Computed values

r2SCAN with HSE06 band edges gives O vacancy in Pr2MoB2O9 (P-1) (site 2i at 0.36 0.06 0.38) (remark: further charges may be stable) a zero-phonon energy for electron capture at a centre of charge +2 of 2.76 eV, a lattice reorganization energy λ (e⁻ capture, initial q = +2) of 1.35 eV, an average phonon energy ⟨ħω⟩ for electron trapping at a defect of charge +2 of 55 meV, a classical NMP barrier (e⁻ capture, initial charge state +2) of 0.37 eV, a peak photon energy emitted if electron capture by the +2 charge state is radiative of 1.42 eV and an emission linewidth at 300 K for electron capture by the +2 charge state of 0.72 eV.

r2SCAN+rVV10 predicts that CdZnSe2 (R3m) has a slope of E<sub>g</sub> versus pressure of 39.6 meV/GPa, a theoretical change in band gap per unit volumetric strain of -2.33 eV, a theoretical direct band gap deformation potential ∂E<sub>g</sub>,dir/∂ln V of -2.33 eV and an incompressibility K of 59.0 GPa.